DFT results

r2SCAN+rVV10 predicts that UPb2Tl3Te6 (space group #12) has a volume of 35.2 Å³ per atom. r2SCAN+SOC predicts that electrons in AgZn2BO4 (space group I-42m) (remark: The undoped crystal's own electrons and holes change the coefficient by 10 μV/K or more up to 10¹⁸ per cm³ at 900 K, and the second set's often at heavier doping and lower temperature too. Those values hang on the gap, and on giving electrons and holes the same relaxation time. r2SCAN usually makes a gap too narrow. HSE06 gives these bands a gap of 2.09 eV) has a Seebeck coefficient at 600 K (doping 1e+18 per cm³) of -432 μV/K, a Seebeck coefficient at 600 K (doping 1e+19 per cm³) of -240 μV/K and a Seebeck coefficient at 600 K (doping 1e+20 per cm³) of -86 μV/K. r2SCAN+rVV10 gives FeBa2SbS5 (space group #62) (for T = 600 K) a lattice thermal conductivity of 0.84 W/(m K), an isotopically pure lattice thermal conductivity of 0.85 W/(m K), a lattice thermal conductivity in 100 nm grains of 0.70 W/(m K), a lattice thermal diffusivity of 0.55 mm²/s, an isochoric heat capacity of 1.53 MJ/(m³ K) and a heat capacity weighted anharmonic linewidth percent of frequency of 5.8. r2SCAN meta-GGA predicts that TaSr2N3 (space group #36) has a field gradient Vzz (Sr) of 1.57 ×10²¹ V/m², a field gradient's asymmetry (Sr) of 0.73, a quadrupole coupling size (Sr) of 11.6 MHz, a highest NQR line (Sr) of 1.84 MHz, a field gradient Vzz (Ta) of 19.3 ×10²¹ V/m² and a field gradient's asymmetry (Ta) of 0.46. r2SCAN+rVV10 gives LiCsGeP2 (space group #12) an energy above hull of 56 meV/atom, a cohesive energy of 3.19 eV/atom and a density of 3.60 g/cm³. r2SCAN+rVV10 with HSE06 band edges gives V(110) on Ca-ended CaZrO3(010) (orthorhombic perovskite structure) an electron barrier of 0.77 eV. r2SCAN+rVV10 predicts that SnAg4Ba2Sb3 (space group #115) has an electrons per atom (filled shells, Ba 5p) of 6.0, a band centre from the Fermi level (filled shells, Ba 5p) of -13.66 eV, an electrons per atom (filled shells, Ag 4d) of 9.8, a band centre from the Fermi level (filled shells, Ag 4d) of -4.90 eV, an electrons per atom (filled shells, Sn 5s) of 1.7 and a band centre from the Fermi level (filled shells, Sn 5s) of -6.89 eV. r2SCAN meta-GGA predicts that D022 Ga3Hf (space group #139) has a permittivity at 633 nm (ε1) of 19 and a permittivity at 633 nm (ε2) of 24. r2SCAN+SOC predicts that Cu3Ni (space group #65) has a spin magnetisation of 0.09 T. r2SCAN+U predicts that FeCsP4O12 (space group #4) has a largest spin moment within a sphere of 4.08 μB and a best other order less best altermagnet of -2.7 meV per magnetic atom. r2SCAN meta-GGA predicts that AgZn2AlS4 (space group I-42m) has a largest Pockels coefficient of 2.00 pm/V, a largest n3r of 25.2 pm/V and a largest n3r over the permittivity along the field of 3.04 pm/V. r2SCAN meta-GGA predicts that La4S7 (space group #121) has a wavelength (dip in reflectance) of 720 nm and a reflectance (dip in reflectance) of 10 %.